Calculated properties

trigonal Au<sub>2</sub>CaP<sub>2</sub>Sr (No. 164) / r2SCAN / solar absorptance of an opaque sample: 61 % / VLT (10 nm film): 27 % / hyperbolic bandwidth: 0.00 eV / mean interband ε″ (800–2500 nm): 8.2
trigonal CrMo<sub>2</sub>N<sub>4</sub>Ru (No. 164) / optB88-vdW / V/N: 9.7 Å3/atom
rutile SnO2 (P42/mnm), Ta on Sn's site next to a vacancy of Sn / PBE0 (remark: the host may rearrange around Ta_Sn–v_Sn(0); Ta_Sn–v_Sn can rearrange into a lower defect) / charge-state transition level (0/-2) referenced to the VBM: 2.30 eV
monoclinic FeO<sub>6</sub>WZn<sub>2</sub> (No. 14) / r2SCAN+U / antiferromagnetic transition temperature: 16 K / magnetic transition temperature from mean-field theory (MFT): 20 K / Curie–Weiss θ: -21 K / bandwidth of spin-wave excitations: 2.9 meV / fastest spin-wave speed: 1.8 km/s / lowest magnon velocity: 1.3 km/s
monoclinic BaCoO<sub>5</sub>Sb (No. 15) / r2SCAN+U / formation energy relative to the convex hull: 75 meV atom⁻¹ / volumetric mass density: 5.79 g cm⁻³ / formation energy with SOC: -1.940 eV per atom
triclinic Hf<sub>3</sub>O<sub>12</sub>SnSr<sub>4</sub> (No. 2), point defect Al<sub>Hf</sub>, site 1a at 0 0 0 / r2SCAN with HSE06 band edges (remark: further charges may be stable) / zero-phonon line energy E<sub>ZPL</sub> for capture of an electron by the defect with charge 0: 4.81 eV / d<sub>FC</sub> (electron capture, initial charge state 0): 1.16 eV / mean phonon energy E<sub>ph</sub> for capture of an electron by the 0 charge state: 54 meV / lower limit on the Huang–Rhys factor for electron capture by a center of charge 0: 21.4 / classical nonradiative multiphonon (NMP) barrier for electron capture in charge state 0: 2.87 eV / E<sub>em</sub> (radiative e⁻ capture, initial charge 0): 3.65 eV
ScTi4N5 (Immm) / r2SCAN / electron occupation of the 3d subshell per scandium atom: 1.5 / occupied Sc 3d band centre relative to E<sub>F</sub>: -4.52 eV / electron occupation of the 3d subshell per titanium atom: 2.4 / occupied Ti 3d band centre relative to E<sub>F</sub>: -4.00 eV / electron occupation of the 2p subshell per nitrogen atom: 4.2 / occupied N 2p band centre relative to E<sub>F</sub>: -5.20 eV
tetragonal Nb<sub>2</sub>NiPt<sub>9</sub> (No. 123) / r2SCAN / density of states at the Fermi energy including spin-orbit interaction: 0.49 per eV per atom / atomisation energy per atom including spin-orbit effects: 5.80 eV per atom